First-principles data

With r2SCAN, we obtain for tetragonal La2CuGa (P4/mmm, tetragonal) an occupation n_5d per La atom of 2.3, a mean energy of the filled lanthanum 5d states measured from the Fermi level of -1.81 eV, an occupation n_4f per La atom of 0.2, a mean energy of the filled lanthanum 4f states measured from the Fermi level of -1.23 eV, an occupation n_3d per Cu atom of 9.7 and a mean energy of the filled copper 3d states measured from the Fermi level of -2.96 eV.

With r2SCAN+rVV10, we obtain for tetragonal Cs4InBr5 (I4, tetragonal) an occupation n_5p per Cs atom of 6.0, a barycentre of the filled part of the Cs 5p band referenced to the valence band edge Ev of -7.62 eV, an occupation n_5s per In atom of 1.9, a barycentre of the filled part of the In 5s band referenced to the valence band edge Ev of -2.35 eV, an occupation n_5p per In atom of 0.9 and an occupation n_4p per Br atom of 5.7.

With r2SCAN, we obtain for triclinic RbHSeO4 (P1, triclinic) an occupation n_2p per O atom of 4.9 and a barycentre of the filled part of the O 2p band referenced to the valence band edge Ev of -1.94 eV.

With r2SCAN+rVV10, we obtain for monoclinic RbYNiS3 (P2_1/m, monoclinic) an occupation n_4p per Rb atom of 6.0, a barycentre of the filled part of the Rb 4p band referenced to the valence band edge Ev of -10.52 eV, an occupation n_4d per Y atom of 1.8, an occupation n_3d per Ni atom of 8.6, a barycentre of the filled part of the Ni 3d band referenced to the valence band edge Ev of -2.43 eV and an occupation n_3p per S atom of 4.9.

With r2SCAN+U, we obtain for triclinic Co2MnTi3(PO4)6 (P1, triclinic) an occupation n_3d per Co atom of 7.1, a barycentre of the filled part of the Co 3d band referenced to the valence band edge Ev of -4.35 eV, an occupation n_3d per Mn atom of 5.2, a barycentre of the filled part of the Mn 3d band referenced to the valence band edge Ev of -1.73 eV, an occupation n_3d per Ti atom of 1.9 and a barycentre of the filled part of the Ti 3d band referenced to the valence band edge Ev of -5.97 eV.

Calculations on orthorhombic Ca3BiTe (Cmce, orthorhombic) with r2SCAN+rVV10 yield an occupation n_6s per Bi atom of 1.8, a barycentre of the filled part of the Bi 6s band referenced to the valence band edge Ev of -10.78 eV, an occupation n_6p per Bi atom of 4.9, a barycentre of the filled part of the Bi 6p band referenced to the valence band edge Ev of -2.15 eV, an occupation n_5s per Te atom of 1.9 and a barycentre of the filled part of the Te 5s band referenced to the valence band edge Ev of -12.21 eV.

Calculations on monoclinic Ta6W3Ru (P2_1/m, monoclinic) with r2SCAN yield an occupation n_5d per Ta atom of 4.0, a mean energy of the filled tantalum 5d states measured from the Fermi level of -2.22 eV, an occupation n_5d per W atom of 5.0, a mean energy of the filled tungsten 5d states measured from the Fermi level of -2.14 eV, an occupation n_4d per Ru atom of 7.3 and a mean energy of the filled ruthenium 4d states measured from the Fermi level of -2.96 eV.

With r2SCAN, we obtain for tetragonal MoFe3Ir12 (P4/mmm, tetragonal) an occupation n_4d per Mo atom of 5.1, a mean energy of the filled molybdenum 4d states measured from the Fermi level of -3.80 eV, an occupation n_3d per Fe atom of 6.5, a mean energy of the filled iron 3d states measured from the Fermi level of -3.60 eV, an occupation n_5d per Ir atom of 7.9 and a mean energy of the filled iridium 5d states measured from the Fermi level of -3.54 eV.

With r2SCAN+rVV10, we obtain for C11H9N5O6 (P-1) an occupation n_2p per N atom of 2.9 and a barycentre of the filled part of the N 2p band referenced to the valence band edge Ev of -5.95 eV.

With r2SCAN, we obtain for monoclinic Sc2Mo4In3C3 (C2/c, monoclinic) an occupation n_5p per In atom of 2.2, a mean energy of the filled indium 5p states measured from the Fermi level of -3.22 eV, an occupation n_2p per C atom of 3.2 and a mean energy of the filled carbon 2p states measured from the Fermi level of -4.63 eV.

Calculations on orthorhombic CaLaPdZn (Amm2, orthorhombic) with r2SCAN yield an occupation n_5d per La atom of 2.4, a mean energy of the filled lanthanum 5d states measured from the Fermi level of -1.83 eV, an occupation n_4f per La atom of 0.2, a mean energy of the filled lanthanum 4f states measured from the Fermi level of -1.81 eV, an occupation n_4d per Pd atom of 9.4 and a mean energy of the filled palladium 4d states measured from the Fermi level of -3.33 eV.

Calculations on rhombohedral LaSc2Zn9 (R-3m, rhombohedral) with r2SCAN yield an occupation n_5d per La atom of 3.2, a mean energy of the filled lanthanum 5d states measured from the Fermi level of -2.32 eV, an occupation n_4f per La atom of 0.2, a mean energy of the filled lanthanum 4f states measured from the Fermi level of -1.44 eV, an occupation n_3d per Sc atom of 2.1 and a mean energy of the filled scandium 3d states measured from the Fermi level of -1.42 eV.

With r2SCAN, we obtain for orthorhombic NaNi4S2 (Cmmm, orthorhombic) an occupation n_3d per Ni atom of 8.8, a mean energy of the filled nickel 3d states measured from the Fermi level of -2.19 eV, an occupation n_3p per S atom of 4.8 and a mean energy of the filled sulfur 3p states measured from the Fermi level of -5.09 eV.

With r2SCAN+rVV10, we obtain for orthorhombic BaPb2SnS4 (Imma, orthorhombic) an occupation n_5p per Ba atom of 6.0, a barycentre of the filled part of the Ba 5p band referenced to the valence band edge Ev of -12.77 eV, an occupation n_6s per Pb atom of 2.0, a barycentre of the filled part of the Pb 6s band referenced to the valence band edge Ev of -7.52 eV, an occupation n_6p per Pb atom of 1.5 and an occupation n_5s per Sn atom of 1.9.

Calculations on tetragonal V4Ru5Cu (P4/mmm, tetragonal) with r2SCAN yield an occupation n_3d per V atom of 3.8, a mean energy of the filled vanadium 3d states measured from the Fermi level of -2.86 eV, an occupation n_4d per Ru atom of 7.3, a mean energy of the filled ruthenium 4d states measured from the Fermi level of -3.36 eV, an occupation n_3d per Cu atom of 9.7 and a mean energy of the filled copper 3d states measured from the Fermi level of -2.82 eV.

Calculations on hexagonal Y6PtSn2 (P-62m, hexagonal) with r2SCAN yield an occupation n_4d per Y atom of 2.0, a mean energy of the filled yttrium 4d states measured from the Fermi level of -1.59 eV, an occupation n_5d per Pt atom of 8.9, a mean energy of the filled platinum 5d states measured from the Fermi level of -3.56 eV, an occupation n_5s per Sn atom of 1.4 and a mean energy of the filled tin 5s states measured from the Fermi level of -7.37 eV.

With r2SCAN, we obtain for tetragonal Sr2ThF8 (I4/mmm, tetragonal) an occupation n_6d per Th atom of 1.1, a barycentre of the filled part of the Th 6d band referenced to the valence band edge Ev of -2.14 eV, an occupation n_5f per Th atom of 0.6, a barycentre of the filled part of the Th 5f band referenced to the valence band edge Ev of -1.18 eV, an occupation n_2p per F atom of 5.6 and a barycentre of the filled part of the F 2p band referenced to the valence band edge Ev of -1.12 eV.

With r2SCAN, we obtain for monoclinic GdIn3S6 (P2_1/m, monoclinic) an occupation n_5d per Gd atom of 1.8, an occupation n_4f per Gd atom of 7.1, a barycentre of the filled part of the Gd 4f band referenced to the valence band edge Ev of -4.56 eV, an occupation n_5s per In atom of 0.9, a barycentre of the filled part of the In 5s band referenced to the valence band edge Ev of -6.05 eV and an occupation n_5p per In atom of 1.5.

With r2SCAN, we obtain for NiPtCuIn (F-43m) an occupation n_3d per Ni atom of 8.9, a mean energy of the filled nickel 3d states measured from the Fermi level of -1.38 eV, an occupation n_5d per Pt atom of 9.1, a mean energy of the filled platinum 5d states measured from the Fermi level of -3.31 eV, an occupation n_3d per Cu atom of 9.7 and a mean energy of the filled copper 3d states measured from the Fermi level of -3.08 eV.

With r2SCAN, we obtain for orthorhombic La2Pd5Ga3 (Ibam, orthorhombic) an occupation n_4s per Ga atom of 1.2, a mean energy of the filled gallium 4s states measured from the Fermi level of -6.67 eV, an occupation n_4p per Ga atom of 2.1 and a mean energy of the filled gallium 4p states measured from the Fermi level of -2.85 eV.

With r2SCAN+U, we obtain for monoclinic Li4FeAlO6 (C2, monoclinic) an occupation n_3d per Fe atom of 5.6, a barycentre of the filled part of the Fe 3d band referenced to the valence band edge Ev of -5.29 eV, an occupation n_3p per Al atom of 0.6, a barycentre of the filled part of the Al 3p band referenced to the valence band edge Ev of -3.59 eV, an occupation n_2p per O atom of 5.1 and a barycentre of the filled part of the O 2p band referenced to the valence band edge Ev of -2.17 eV.

Calculations on cubic LaMgAuZn (F-43m, cubic) with r2SCAN yield an occupation n_5d per La atom of 3.2, a mean energy of the filled lanthanum 5d states measured from the Fermi level of -2.01 eV, an occupation n_4f per La atom of 0.2, a mean energy of the filled lanthanum 4f states measured from the Fermi level of -1.97 eV, an occupation n_5d per Au atom of 9.6 and a mean energy of the filled gold 5d states measured from the Fermi level of -4.62 eV.

With r2SCAN, we obtain for Ba4SrAl5Ge (P-6m2) an occupation n_5p per Ba atom of 5.9, a mean energy of the filled barium 5p states measured from the Fermi level of -14.07 eV, an occupation n_3p per Al atom of 2.6, a mean energy of the filled aluminum 3p states measured from the Fermi level of -2.17 eV, an occupation n_4s per Ge atom of 1.8 and a mean energy of the filled germanium 4s states measured from the Fermi level of -7.12 eV.

Calculations on tetragonal LaRhPtGa2 (P4/nmm, tetragonal) with r2SCAN yield an occupation n_5d per Pt atom of 8.9, a mean energy of the filled platinum 5d states measured from the Fermi level of -3.63 eV, an occupation n_4s per Ga atom of 1.2, a mean energy of the filled gallium 4s states measured from the Fermi level of -6.80 eV, an occupation n_4p per Ga atom of 2.0 and a mean energy of the filled gallium 4p states measured from the Fermi level of -3.10 eV.

Calculations on hexagonal SnSeS (P6_3mc, hexagonal) with r2SCAN+rVV10 yield an occupation n_5s per Sn atom of 1.2, a barycentre of the filled part of the Sn 5s band referenced to the valence band edge Ev of -7.52 eV, an occupation n_5p per Sn atom of 2.0, an occupation n_4p per Se atom of 4.4, a barycentre of the filled part of the Se 4p band referenced to the valence band edge Ev of -1.83 eV and an occupation n_3p per S atom of 4.5.

With r2SCAN+rVV10, we obtain for Ga7Se10 (R32) an occupation n_4s per Ga atom of 1.0, a barycentre of the filled part of the Ga 4s band referenced to the valence band edge Ev of -7.08 eV, an occupation n_4p per Ga atom of 1.7, an occupation n_4p per Se atom of 4.4 and a barycentre of the filled part of the Se 4p band referenced to the valence band edge Ev of -2.70 eV.

With r2SCAN+rVV10, we obtain for triclinic C12H8N2O4S3 (P-1, triclinic) an occupation n_2p per C atom of 2.7, a barycentre of the filled part of the C 2p band referenced to the valence band edge Ev of -4.78 eV, an occupation n_1s per H atom of 0.7, a barycentre of the filled part of the H 1s band referenced to the valence band edge Ev of -5.69 eV, an occupation n_2p per O atom of 4.4 and a barycentre of the filled part of the O 2p band referenced to the valence band edge Ev of -3.74 eV.

Calculations on rhombohedral FeTi3S6 (R-3, rhombohedral) with r2SCAN yield an occupation n_3d per Fe atom of 6.3, a mean energy of the filled iron 3d states measured from the Fermi level of -3.94 eV, an occupation n_3d per Ti atom of 2.7, a mean energy of the filled titanium 3d states measured from the Fermi level of -3.40 eV, an occupation n_3p per S atom of 4.7 and a mean energy of the filled sulfur 3p states measured from the Fermi level of -4.07 eV.

With r2SCAN, we obtain for triclinic Er2(C2O4)(HPO3)2·4H2O (P-1, triclinic) an occupation n_5d per Er atom of 1.1, a barycentre of the filled part of the Er 5d band referenced to the valence band edge Ev of -3.43 eV, an occupation n_1s per H atom of 0.5, a barycentre of the filled part of the H 1s band referenced to the valence band edge Ev of -5.44 eV, an occupation n_2p per C atom of 1.9 and a barycentre of the filled part of the C 2p band referenced to the valence band edge Ev of -6.14 eV.

With r2SCAN, we obtain for Mn2Co4Sn2C (I4/mmm) an occupation n_3d per Mn atom of 5.7, a mean energy of the filled manganese 3d states measured from the Fermi level of -2.51 eV, an occupation n_3d per Co atom of 7.9, a mean energy of the filled cobalt 3d states measured from the Fermi level of -1.92 eV, an occupation n_5s per Sn atom of 1.4 and a mean energy of the filled tin 5s states measured from the Fermi level of -8.58 eV.

Calculations on triclinic C8H10F2N6O3 (P-1, triclinic) with r2SCAN+rVV10 yield an occupation n_2p per C atom of 2.1, a barycentre of the filled part of the C 2p band referenced to the valence band edge Ev of -6.26 eV, an occupation n_1s per H atom of 0.5, a barycentre of the filled part of the H 1s band referenced to the valence band edge Ev of -7.55 eV, an occupation n_2p per O atom of 4.8 and a barycentre of the filled part of the O 2p band referenced to the valence band edge Ev of -3.78 eV.

Calculations on triclinic CuCoAs2O7 (P1, triclinic) with r2SCAN+U yield an occupation n_3d per Cu atom of 9.2, a barycentre of the filled part of the Cu 3d band referenced to the valence band edge Ev of -2.04 eV, an occupation n_3d per Co atom of 7.1, a barycentre of the filled part of the Co 3d band referenced to the valence band edge Ev of -2.33 eV, an occupation n_4s per As atom of 0.5 and a barycentre of the filled part of the As 4s band referenced to the valence band edge Ev of -9.77 eV.